- PdCu3Be4 (I4/mmm): r2SCAN unit cell volume 160.3 Å³, number of formula units Z 2
- Sc4RuAg3 (P4/mmm): PET-OMat-S (machine-learned potential) cell volume V 154.6 Å³, number of formula units Z 1
- Zr2TiPd3GeSi2 (Imm2): SevenNet-l3i5 (machine-learned potential) cell volume (Z = 2) 334.7 Å³, volume per atom 18.59 Å³
- Cs2SCl4Br2 (I4/mmm): r2SCAN unit cell volume (18 atoms) 574.2 Å³
- lithium hexafluoroaurate (R-3c): r2SCAN volume of the conventional unit cell (hexagonal axes, 48 atoms) 605.3 Å³
- Sn3HgS4 (P-43m): r2SCAN-L volume of the conventional unit cell 256.8 Å³, number of formula units Z 1
- BiSbSTe2 (R3m): PBE+D3(BJ) cell volume (hexagonal axes, 15 atoms) 441.2 Å³
- MgCdSn2O6 (Pmn2_1): PBEsol cell volume V 232.4 Å³, number of formula units Z 2
- Ti12ZnSn3 (Im-3m): PBEsol conventional cell volume 539.1 Å³, number of atoms in the cell 32
- wurtzite LiF (P63mc): CHGNet 0.3.0 (machine-learned potential) volume of the conventional unit cell (4 atoms) 42.41 Å³
- Sc2FeRuCo4C2 (I4/mmm): MACE-MPA-0 (machine-learned potential) volume of the unit cell (20 atoms) 229.0 Å³
- potassium hexabromoselenate (Fm-3m): PET-MAD-S 1.6 (machine-learned potential) cell volume (36 atoms) 1156 Å³, volume per atom 32.12 Å³
- MoVB4 (Immm): r2SCAN+SOC unit cell volume 99.24 Å³, number of atoms in the cell 12
- La4Ni3O12 (C2/m): r2SCAN unit cell volume (Z = 2) 440.0 Å³, volume per atom 11.58 Å³
- Ce4Ga2O4S5 (P1): r2SCAN unit-cell volume (Z = 1) 281.8 Å³, volume per atom 18.79 Å³
- BaPbRuGe2 (I4mm): r2SCAN unit cell volume (10 atoms) 239.0 Å³
- In2AlB2N5 (R3m): r2SCAN volume of the unit cell (hexagonal axes, Z = 3) 316.2 Å³, volume per atom 10.54 Å³
- PtNi3 (Pmmm): PBEsol volume of the unit cell 46.76 Å³, number of formula units Z 1
- Ag6Cr2O8BrCl (P4mm): PET-MAD-S 1.6+D3(BJ) (machine-learned potential) cell volume V 285.9 Å³, number of formula units Z 1, volume per atom 15.88 Å³
- TlAgF6 (P2_1/c): r2SCAN cell volume (16 atoms) 226.6 Å³
- cadmium hafnate (R-3): MACE-MPA-0 (machine-learned potential) unit cell volume (hexagonal axes, 30 atoms) 406.0 Å³, volume per atom 13.53 Å³
- CsFeF6 (R-3): r2SCAN unit cell volume (hexagonal axes) 398.6 Å³, number of formula units Z 3
- Mn3InC (Pm-3m): revPBE (remark: doubtful) unit cell volume 62.66 Å³, number of atoms in the cell 5
- Sc4Hf2C4NBr (P-3m1): r2SCAN cell volume 167.3 Å³, number of formula units Z 1
- CsLuMgTe3 (Cmcm): r2SCAN volume of the unit cell (24 atoms) 899.0 Å³
- Sn12Si7Ge (Pm): PET-OMat-S (machine-learned potential) unit cell volume 596.4 Å³, number of formula units Z 1
- defect chalcopyrite HgAl2S4: r2SCAN+rVV10 conventional cell volume (14 atoms) 312.3 Å³, volume per atom 22.31 Å³
- wurtzite magnesium telluride: BLYP unit cell volume (Z = 2) 145.2 Å³, volume per atom 36.31 Å³
- ZrTiAs2O (C2/m): HSE06 unit cell volume (Z = 4) 365.7 Å³
- germanium disulfide (P4_2/nmc): LDA conventional cell volume 124.0 Å³, number of formula units Z 2, volume per atom 20.67 Å³
- hexagonal Ti3Sn: PET-OMat-S (machine-learned potential) unit cell volume 144.3 Å³, number of atoms in the cell 8
- InGaSe2 (Cm): PET-MAD-S 1.6+D3(BJ) (machine-learned potential) cell volume V 646.3 Å³, number of formula units Z 6